Computed values

At the r2SCAN level, BeZn2P2 (space group P42/nmc) shows a misfit strain for the best symmetry-preserving match to Si(001) of 0.3 %, a minimal coincident interface area (MCIA) with Si(001) at 2% tolerance of 59 Å², an in-plane strain for the best simple symmetry-conserving match to the silicon (001) substrate of 0.3 % and an epitaxial strain on Si(001) (best simple match) of 0.3 %.
At the r²SCAN with HSE06 band edges level, N on O's site in BaAg2O2 (space group I41/amd) shows a ZPL energy for hole capture by the -1 charge state of 1.54 eV, a lattice reorganization energy λ (h⁺ capture, initial q = -1) of 0.45 eV, a mean phonon energy of the q → q + 1 hole-capture transition with q = -1 of 36 meV, a lower-bound Huang-Rhys factor for capture of a hole by the defect with charge -1 of 12.5, a classical barrier ΔE_b for non-radiative hole capture in the -1 charge state of 0.65 eV and a peak photon energy emitted if hole capture by the -1 charge state is radiative of 1.09 eV.
According to r2SCAN, GaZrSbO6 (space group P42nm) has an rms thermal displacement of O atoms parallel to c at 298 K of 0.066 Å and an rms displacement of O perpendicular to c at 298 K of 0.077 Å.
According to r²SCAN + SOC, the Sc-Mg-Ru-Ga compound ScMgRu4Ga2 (space group P4/mmm) has a local orbital moment on Sc for spin quantisation along the c axis of -0.001 μB and a Sc orbital moment for magnetization along the a axis of -0.003 μB.
According to HSE06, RhSCl (space group F-43m) has a calculated band gap of 2.23 eV.
At the r2SCAN level, NpMn2Si2 (neptunium manganese silicide) (space group I4/mmm) shows an ε_1 at 633 nm of 3.2 and an optical dielectric constant (imaginary part, 633 nm) of 21.
At the HSE06 level, Sn substituting for Ga in CdGaSbTe (space group R3m) (1 in 7) (remark: doubtful: it includes the strain energy of another functional's geometry) shows a substitutional energy of 1.17 eV.
According to r2SCAN, v_Co-mediated Ga_Co diffusion in fluorite-type cobalt disilicide (space group Fm-3m) has a 3D migration energy barrier E_m of 3.34 eV and a highest TS energy among impurity hops of 3.12 eV.